First-principles data

crystal	symmetry	case	functional	remark	result	expt.
yttrium manganese nickel carbide YMnNiC<sub>2</sub>	No. 119	-	r2SCAN	-	Mn–C nearest-neighbor distance 1.95 Å; Ni–C nearest-neighbor distance 1.95 Å; Y–C nearest-neighbor distance 2.82 Å	-
cesium cobalt niobium sulfide Cs<sub>2</sub>Co<sub>3</sub>NbS<sub>4</sub>	No. 21	-	r2SCAN	-	calculated density 5.16 g cm⁻³; energy above the lowest-energy combination of other phases 174 meV atom⁻¹; cohesive energy E<sub>c</sub> 4.22 eV atom⁻¹; density of states at the Fermi level 0.28 per eV per atom	-
Mg3RhGa	Cmcm	-	r2SCAN	-	unscreened free-electron (Drude) plasma energy 4.25 eV; minimum unscreened ħω_p over polarizations 3.08 eV; lowest plasmon energy 13.23 eV; negative of the ratio of the real to the imaginary part of the permittivity at 633 nm 0.32; solar absorptance α<sub>s</sub> (opaque) 39 %; visible light transmission (VLT) through a 10 nm film 25 %	-
MgO (magnesium oxide)	No. 194	-	r2SCAN	-	energy above the ground-state hull 44 meV atom⁻¹; cohesive energy E<sub>c</sub> 5.20 eV atom⁻¹; calculated density 3.58 g cm⁻³	MgO (Fm-3m): cohesive energy 1000 kJ/mol (not a direct heat of vaporisation), density 3.58 g/cm³ (Irtran 5)
Ta<sub>3</sub>Mo intermetallic	No. 51	(100)-oriented surface, 9.2 Å film	HSE06	doubtful: it includes the strain energy of another functional's geometry	surface energy γ 2.8 J/m^2	-
NaPd2Ge2	I4/mmm	-	r2SCAN	-	unsigned quadrupole coupling constant (QCC) of Pd 41.4 MHz; Pd NQR frequency ν<sub>NQR</sub> (highest line) 12.4 MHz; electric field gradient V<sub>zz</sub> at Ge 1.04 ×10²¹ V/m²; EFG asymmetry (Ge) 0.00; unsigned quadrupole coupling constant (QCC) of Ge 4.91 MHz; Ge NQR frequency ν<sub>NQR</sub> (highest line) 0.818 MHz	-
rubidium silver sulfide RbAg<sub>5</sub>S<sub>3</sub>	No. 190	-	r2SCAN shifted to the HSE06 gap	-	calculated absorption onset energy minus bandgap 0.74 eV; optical absorption edge at 10 μm⁻¹ (direct transitions only) 2.71 eV; coefficient of direct absorption for 589 nm light 2.1 per μm; ideal solar cell efficiency for a 0.5 μm thick absorber with direct absorption only 12.8 %	-
CaSiAs<sub>2</sub>	No. 33	-	r2SCAN, for one domain at 0 K	-	magnitude of the longitudinal piezoelectric coefficient d<sub>33</sub> along c 6.0 pC/N	-
Ca<sub>3</sub>Fe<sub>2</sub>O<sub>5</sub>Cl<sub>2</sub>	No. 139	-	r2SCAN	-	average spin moment per Fe atom including induced moments 4.58 Bohr magnetons	-
Co<sub>4</sub>FePtNi<sub>12</sub> intermetallic	No. 2	+2% uniaxial strain along [100]	PBEsol	-	total magnetic moment per atom 1.0 μB per atom	-
Ba<sub>2</sub>Au<sub>2</sub>Zn intermetallic	No. 12	+0.8% biaxial strain in the (001) plane	PBEsol	-	mean atomic volume 29 Å³ per atom	-
MgTiIrCu	F-43m	-	r2SCAN	-	intraband plasma frequency 4.58 eV; root-mean-square Fermi velocity 4.56 ×10⁵ m/s; ρ<sub>0λ</sub> product 10.9 ×10⁻¹⁶ Ω m²	-
3R-YCuO<sub>2</sub>	-	-	PBEsol	-	bulk modulus B<sub>0</sub> 128 GPa	-
cubic trivanadium silicide (100) on top of PbFCl-type lanthanum fluorosulfide (001)	-	-	r2SCAN+rVV10 with HSE06 band edges	this method failed a lab check: a barrier's change between two metals on one substrate	n-type SBH -0.09 eV; p-type SBH 2.45 eV	-
BaPtSnGe2	I4mm	-	r2SCAN	-	bulk modulus B<sub>0</sub> 79 GPa	-
manganese platinum oxide MnPtO<sub>4</sub>	No. 109	-	HSE06	-	calculated minimum vertical band gap 1.632 eV; maximum local spin moment 2.680 Bohr magnetons	-